Simulation summary

[r2SCAN+rVV10] Br5CaHgTl [C2/c, #15]: distance to the convex hull = 52 meV/atom, cohesive energy E_c = 2.86 eV/atom, ρ = 5.13 g/cm³, energy of formation including the spin-orbit interaction = -1.242 eV/atom
[r2SCAN+U+rVV10] Cl6Cs4V [P4/mnc, #128]: distance to the convex hull = 64 meV/atom, ρ = 3.41 g/cm³
[r2SCAN] K2SbF5 [P21/c]: distance to the convex hull = 0.0 meV/atom, cohesive energy E_c = 3.91 eV/atom, ρ = 3.55 g/cm³, energy of formation including the spin-orbit interaction = -2.824 eV/atom
[r2SCAN] AlGeKO4 [P6_3, #173]: distance to the convex hull = 11 meV/atom, cohesive energy E_c = 5.28 eV/atom, ρ = 3.14 g/cm³
[r2SCAN] Ac2B4O9 [P-1, #2]: distance to the convex hull = 27 meV/atom, cohesive energy E_c = 6.92 eV/atom, ρ = 6.43 g/cm³, energy of formation including the spin-orbit interaction = -3.093 eV/atom
[r2SCAN+rVV10] C14H20O6 [P-1, #2]: distance to the convex hull = 150 meV/atom, cohesive energy E_c = 4.69 eV/atom, ρ = 1.34 g/cm³
[r2SCAN+rVV10] C18H24N6O6S2 [P-1, #2]: distance to the convex hull = 139 meV/atom, cohesive energy E_c = 4.75 eV/atom, ρ = 1.50 g/cm³
[r2SCAN+rVV10] Tl4La3InS8 [R-3m]: distance to the convex hull = 56 meV/atom, cohesive energy E_c = 4.52 eV/atom, ρ = 6.02 g/cm³, energy of formation including the spin-orbit interaction = -1.396 eV/atom
[r2SCAN+U] H2O10P3V [P2_1/c, #14]: distance to the convex hull = 0.0 meV/atom, ρ = 2.72 g/cm³
[r2SCAN+rVV10] Br6InScSr [P-31c, #163]: distance to the convex hull = 49 meV/atom, cohesive energy E_c = 3.76 eV/atom, ρ = 3.83 g/cm³
[r2SCAN+rVV10] CuLaSe2 [P2_1/c, #14]: distance to the convex hull = 46 meV/atom, cohesive energy E_c = 4.94 eV/atom, ρ = 6.37 g/cm³ [observed: density 6.65 g/cm³ (monoclinic, X-ray)]
[r2SCAN+rVV10] C14H8Cl2N2O [P-1]: distance to the convex hull = 368 meV/atom, cohesive energy E_c = 5.27 eV/atom, ρ = 1.68 g/cm³
[r2SCAN+rVV10] BaPbSeTe [P4/mmm, #123]: distance to the convex hull = 63 meV/atom, cohesive energy E_c = 4.01 eV/atom, ρ = 6.42 g/cm³, energy of formation including the spin-orbit interaction = -1.331 eV/atom
[r2SCAN] Dy6O12Se [R-3, #148] (remark: 4f levels left out): distance to the convex hull = 7 meV/atom, ρ = 8.29 g/cm³
[r2SCAN+rVV10] K3S3Sb [P2_13, #198]: distance to the convex hull = 0.0 meV/atom, cohesive energy E_c = 3.29 eV/atom, ρ = 2.69 g/cm³, energy of formation including the spin-orbit interaction = -1.171 eV/atom
[r2SCAN+rVV10] Br6InKPb [P-31c, #163]: distance to the convex hull = 32 meV/atom, cohesive energy E_c = 2.95 eV/atom, ρ = 4.38 g/cm³, energy of formation including the spin-orbit interaction = -1.187 eV/atom
[r2SCAN+rVV10] Cs3SbTe4 [I-43m, #217]: distance to the convex hull = 37 meV/atom, cohesive energy E_c = 2.73 eV/atom, ρ = 4.60 g/cm³, energy of formation including the spin-orbit interaction = -0.843 eV/atom
[r2SCAN+U] Cu2O3Zn [Pmmn, #59]: distance to the convex hull = 52 meV/atom, ρ = 6.54 g/cm³
[r2SCAN] jalpaite (Ag3CuS2): distance to the convex hull = 31 meV/atom, cohesive energy E_c = 3.20 eV/atom, ρ = 6.82 g/cm³ [observed: density 6.93 g/cm³ (jalpaite)]
[r2SCAN] HLi7N2 [R-3m, #166]: distance to the convex hull = 35 meV/atom, cohesive energy E_c = 2.71 eV/atom, ρ = 1.21 g/cm³
[r2SCAN] Gd6NiSi2S14 [P3]: distance to the convex hull = 0.0 meV/atom, cohesive energy E_c = 5.27 eV/atom, ρ = 5.18 g/cm³
[r2SCAN+rVV10] ReTe2 [P-1]: distance to the convex hull = 60 meV/atom, cohesive energy E_c = 4.44 eV/atom, ρ = 9.40 g/cm³, energy of formation including the spin-orbit interaction = -0.071 eV/atom [observed: ReTe2 (orthorhombic, Pbca): density 9.712 g/cm³ (X-ray density)]
[r2SCAN+rVV10] In2HfI4Br2 [C2/m]: distance to the convex hull = 16 meV/atom, cohesive energy E_c = 3.25 eV/atom, ρ = 5.46 g/cm³, energy of formation including the spin-orbit interaction = -0.934 eV/atom
[r2SCAN+rVV10] Cl5Hg2Li [P1, #1]: distance to the convex hull = 54 meV/atom, cohesive energy E_c = 2.32 eV/atom, ρ = 4.94 g/cm³, energy of formation including the spin-orbit interaction = -1.109 eV/atom